Compound; Symmetry; Case; Functional; Remark; Result; measured
CuAlBr4; P-42c; Al on Cu's site; r2SCAN+rVV10 with HSE06 band edges; further charges may be stable; photoluminescence linewidth at 300 K for recombination of a conduction-band electron with the defect in charge state +2 0.59 eV; -
Ca3AgIn2; Cmmm; -; r2SCAN meta-GGA; -; volume per atom 27.2 Å^3/atom; -
C12H20O2; P21; -; r2SCAN+rVV10; -; formation energy per atom -0.21 eV atom⁻¹; -
Mo3Al8; No. 12; Al 2p core electrons, reference: aluminium, in space group 225; r2SCAN meta-GGA; -; "binding energy below the Fermi energy 72.41 eV; shift in binding energy -0.29 eV; initial-state core-level shift -0.87 eV; final-state screening contribution to the chemical shift 0.58 eV"; -
WPt6Cu5; No. 65; -; r2SCAN meta-GGA; -; ⟨ε2^inter⟩ (800–2500 nm) 47; -
BaAgB3S6; No. 9; -; r2SCAN meta-GGA; signs depend on the cell's orientation; "Pockels coefficient r42 0.66 pm/V; Pockels coefficient r13 0.48 pm/V; Pockels coefficient r31 0.09 pm/V; Pockels coefficient r53 -0.03 pm/V"; -
FePd2Ag; No. 160; -; r2SCAN meta-GGA; -; "interband contribution to ε2 at 0.5 eV 56; interband contribution to ε2 at 0.75 eV 29; interband contribution to ε2 at 1 eV 21; interband contribution to ε2 at 1.25 eV 18; interband contribution to ε2 at 1.5 eV 19; interband contribution to ε2 at 2 eV 16"; -
TbEr(PO4)2; No. 119; -; r2SCAN meta-GGA; 4f levels left out; "energy above the ground-state hull 2 meV/atom; theoretical density 6.03 g/cm^3"; -
Cs2PbF5; No. 71; -; r2SCAN meta-GGA; -; density of states at the Fermi energy including spin-orbit interaction 0.14 per eV per atom; -
NiTeO4; P21/c; -; r2SCAN+U; -; volume per atom 11.0 Å^3/atom; -
rubidium tetraperoxoniobate (Rb3Nb(O2)4); No. 121; -; r2SCAN meta-GGA; signs depend on the cell's orientation; "r63^ion 1.39 pm/V; r41^ion -0.05 pm/V"; -
W6Si3C2N; P2; -0.5% biaxial strain in the (001) plane; SCAN; -; density of states within about 0.4 eV of the Fermi energy 0.438 states/eV per atom; -
a-In–Zn–Mg–O (16.9 at.% In, 16.9 at.% Zn, 11.9 at.% Mg and 54.2 at.% O); -; -; r2SCAN+rVV10; a learned potential made the glass; "density (d) 5.575 g/cm^3; elastic modulus (E) 105.536 GPa; cation coordination number (mean) 4.754; average nearest-neighbor bond length 2.065 Å; formation energy per atom (E_form) -1.941 eV atom⁻¹"; -
4H-zinc sulfide; -; uniaxial strain ∥ [11-20]: -1.2%; GLLB-SC; -; calculated minimum direct energy gap 3.639 eV; unstrained ZnS (4H, P63mc): band gap 3.85 eV
F-43m YNiSb(100) on P-3m1 ZrSe2(0001); -; -; r2SCAN+rVV10 with HSE06 band edges; -; "VBO (YNiSb relative to ZrSe2) 0.52 eV; CBO (YNiSb relative to ZrSe2) 0.08 eV"; -
antifluorite Na2Te(111) grown on tetragonal CuInS2(101); -; -; r2SCAN+rVV10; -; "interfacial work of separation 0.382 J/m^2; minimum distance across the interface d_min 2.62 Å; interfacial dipole energy -1.64 eV"; -
Ba3Ir2O9; No. 167; -; r2SCAN meta-GGA; -; "11 component of the elastic stiffness tensor in Voigt notation 158 GPa; 12 component of the elastic stiffness tensor in Voigt notation 64.2 GPa; 13 component of the elastic stiffness tensor in Voigt notation 42.4 GPa; 33 component of the elastic stiffness tensor in Voigt notation 113 GPa; 44 component of the elastic stiffness tensor in Voigt notation 18.4 GPa; 14 component of the elastic stiffness tensor in Voigt notation -1.2 GPa"; -
AgBi3O6; No. 14; -; r2SCAN meta-GGA; -; electron effective mass 1.10 mₑ; -
Ag6NiCl12; No. 148; -; r2SCAN+U+rVV10; -; "average partial charge on silver by Bader partitioning 0.78 e; average partial charge on nickel by Bader partitioning 1.18 e; average partial charge on chlorine by Bader partitioning -0.49 e"; -
Mg2AgAu2; No. 12; -; r2SCAN meta-GGA; -; "interband contribution to ε2 at 3 eV 7.1; interband contribution to ε2 at 5 eV 3.4"; -
film of fcc Pt(110) on tetragonal AgGaS2(101); -; -; r2SCAN+rVV10 with HSE06 band edges; this method failed a lab check: a barrier's change between two metals on one substrate; "n-type SBH 1.31 eV; p-type SBH 0.963 eV"; -
Ag2AuSbS4; No. 31; -; r2SCAN meta-GGA; -; "energy above the ground-state hull 85 meV/atom; atomization energy per atom 3.05 eV atom⁻¹; theoretical density 5.75 g/cm^3; E_form (SOC) -0.100 eV atom⁻¹"; -
C11H13ClN2O2; P21; S on O's site, site 2a at 0.41 0.21 0.93, in equilibrium with the phases into which the crystal would decompose; r2SCAN+rVV10 with HSE06 band edges; further charges may be stable; defect formation energy of the 0 charge state for EF at the valence band edge 0.82 eV; -
stannite Cu2CdSiTe4; I-42m; -; AMSET without the carriers' screening of phonons (r2SCAN's bands fitted to HSE06's, with spin-orbit coupling); -; "p-type carrier mobility at 300 K computed with AMSET 210 cm² V⁻¹ s⁻¹; peak thermoelectric power factor (PF) for holes calculated with AMSET at 300 K 14.4 μW/(cm K²); S (AMSET, p = 10¹⁹ cm⁻³, T = 300 K) 253 uV/K; dimensionless figure of merit at 300 K, optimized over hole concentration, for an assumed phonon thermal conductivity 0.34; second-best-axis μp at 300 K computed with AMSET 197 cm² V⁻¹ s⁻¹; Fröhlich scattering rate for holes in the pristine material at 300 K 19.0 per ps"; -
ScNi3Ge2; P63/mmc; -; r2SCAN meta-GGA; -; "Sc-site Vzz -1.54 ×10²¹ V/m²; (Vxx − Vyy)/Vzz at the Sc site 0.00; modulus of the scandium nuclear quadrupole coupling e²Qq/h 8.20 MHz; Sc NQR frequency ν_NQR (highest line) 1.76 MHz; Ge-site Vzz 5.20 ×10²¹ V/m²; (Vxx − Vyy)/Vzz at the Ge site 0.00"; -
CoPd2CuGe2 (120); No. 31; nonmagnetic calculation; r2SCAN meta-GGA; -; workfunction 4.84 eV; -
HfMnFe4; No. 216; -; r2SCAN meta-GGA; -; volume per atom 13.4 Å^3/atom; -
Zr2Ni2GaBi; No. 122; conduction electrons; r2SCAN+SOC; The undoped crystal's own electrons and holes change the coefficient by 10 μV/K or more up to 10¹⁸ per cm³ at 600 K and up to 10¹⁹ at 900 K, and the second set's often at heavier doping and lower temperature too. Those values hang on the gap, and on giving electrons and holes the same relaxation time. HSE06 gives these bands a gap of 0.60 eV; "maximum S²σ/τ at 300 K 14 ×10¹⁰ W/(m K² s); maximum S²σ/τ at 600 K 35 ×10¹⁰ W/(m K² s); maximum S²σ/τ at 900 K 61 ×10¹⁰ W/(m K² s)"; -
La6YIn2; No. 12; -; r2SCAN meta-GGA; -; "avg. Bader vol. (La) 31.6 Å³; avg. Bader vol. (Y) 25.3 Å³; avg. Bader vol. (In) 41.2 Å³"; -
amorphous SiO2; -; Cl on O's site; HSE06 hybrid DFT; "this method failed its lab check; a learned potential made the glass; HSE06 spreads holes too much in silica"; "std. dev. of the 0/-1 charge transition level (above VBM, over sites) 0.78 eV; std. dev. of the +1/-1 charge transition level (above VBM, over sites) 0.34 eV"; -
ScTiIr; No. 189; -; DFT-LDA; -; formation energy per atom -0.73 eV atom⁻¹; -
titanium disulfide (TiS2); No. 166; at p = 3 GPa; BEEF-vdW; -; calculated energy gap 0.00 eV; TiS2 (1T, P-3m1) at ambient pressure: band gap 0.17 eV